Computed values

formula, space group, case, functional, remark, result, experiment
ordered ZnTe0.75Se0.25, "P-43m, #215", for T = 600 K, r²SCAN+rVV10, -, wavenumber below which vibrational modes carry 50% of the heat current 34 1/cm; wavenumber below which vibrational modes carry 90% of the heat current 83 1/cm, -
Cs5Eu2F13, "C2/m, #12", -, r²SCAN, -, net spin moment 0.5 μB/atom, -
Mn4RhAu3Sb4, "P-43m, #215", -, PBEsol, -, computed electronic band gap 0.0 eV, -
ScRuPtZn, "Pmmm, #47", -, r²SCAN, -, Zn 3d electron count per atom (filled states) 9.9; DOS-weighted average of E − EF over occupied Zn 3d states -6.94 eV, -
LaAg3F6, "P21/c, #14", -, r²SCAN, -, nearest-neighbour Ag–F distance 2.24 Å; nearest-neighbour La–F distance 2.42 Å, -
Sr3SbBO3, "P63/mmc, #194", -, r²SCAN, -, "root-mean-square displacement of oxygen along the c axis at 298 K 0.113 Å; root mean square atomic displacement (O, ⊥ c, 298 K) 0.084 Å", -
V2Cr4Ga3C3, "C2/c, #15", -, r²SCAN, -, nearest-neighbour Cr–C distance 1.98 Å; nearest-neighbour V–C distance 2.00 Å; nearest-neighbour Cr–Ga distance 2.64 Å, -
Rb4TlF5, "I4, #79", -, r²SCAN, -, electron effective mass 1.10 m_e, -
Ru3Bi5, "P-3, #147", -, r²SCAN+rVV10, -, net spin moment 0.0 μB/atom, -
BaCu2Ge, "P63/mmc, #194", -, r²SCAN, -, E_f -0.3 eV atom⁻¹, -
shortite Na2Ca2(CO3)3, -, -, r²SCAN, -, max. EO coefficient rij 2.98 pm/V; maximum electro-optic figure of merit n³r 11.0 pm/V; largest n³r divided by the dielectric constant along the field 1.59 pm/V, -
Na5AuO2(CO3), "Pmm2, #25", -, r²SCAN, -, energy above the hull (EAH) 32 meV atom⁻¹; cohesive energy of the solid 4.06 eV atom⁻¹; mass density 3.64 g/cm^3; formation energy E_f calculated with spin–orbit coupling (SOC) -1.507 eV atom⁻¹, -
Mn2FeGe3, Cmmm, -, HSE06, doubtful, E_f 0.1 eV atom⁻¹, -
Li2PaTiSe4, P2/m, -, r²SCAN, -, atomic volume 21 A^3/atom, -
C40 TiSi2, P6222, (11-21) surface, r²SCAN, -, workfunction 4.1 eV, TiSi2 (Fddd): work function 4 eV (approximate mid-value of reported values)
Ni4Cu3, "I4/mmm, #139", "(001) biaxial strain, ε = -0.75%", r²SCAN, -, mean density of states in a window of roughly ±0.2 eV centred on EF 0.915 states/eV per atom; spin polarization ratio near the Fermi energy -63.06 %; largest on-site spin moment 0.637 Bohr magnetons; strain energy per atom 0.706 meV atom⁻¹; average in-plane stress (tensile positive) -1.554 GPa, -
Mn4IrTe5, "P63/mmc, #194", "double counting: following, bands: r2scan, kelvin: 600", "r²SCAN+DMFT at 600 K, paramagnetic", -, DMFT gap in the paramagnetic phase 0.0 eV; largest persistent on-site moment along one axis in the paramagnetic DMFT solution 4.77 Bohr magnetons; maximum root-mean-square z component of the instantaneous local moment in DMFT 4.79 Bohr magnetons, -
Gd2Pd2In, "P4/mbm, #127", -, r²SCAN, -, mean Bader charge on gadolinium atoms 1.52 e; mean Bader charge on palladium atoms -1.27 e; mean Bader charge on indium atoms -0.49 e, -
Cs2PbCl2At2, "I4/mmm, #139", under 3 GPa pressure, PBEsol, -, "lowest zone-center optical phonon frequency (negative if imaginary) 21.54 1/cm; orientationally averaged electronic relative permittivity εr,∞ 4.752; orientationally averaged refractive index in the long-wavelength limit 2.180", -
Ba3Ta2O8, "R-3m, #166", -, r²SCAN, -, nearest-neighbour Ta–O distance 1.84 Å; nearest-neighbour Ba–O distance 2.57 Å, -
Ti4C2BiSb, P-6m2, -, r²SCAN, -, E_f -0.7 eV atom⁻¹, -
A15 tungsten, -, -, r²SCAN, -, one-dimensional r.m.s. amplitude of vibration of tungsten atoms at 298 K 0.049 Å, -
RaPd2P4, "I4/mmm, #139", "u: 2.1, j: 0.7, double counting: fixed, bands: pbesol, kelvin: 600", "PBEsol+DMFT at 600 K with U = 2.1 eV, J = 0.7 eV and a fixed double counting", -, share of the density of states projected onto magnetic ions at the poorer gap edge in dynamical mean-field theory (0 if there is no gap or a wide band sets it) 0.00 %, -
K2Sr8Te9, P4/nmm, -, vdW-DF-cx, -, mass density 4.58 g/cm^3; energy relative to competing phases 34 meV atom⁻¹, -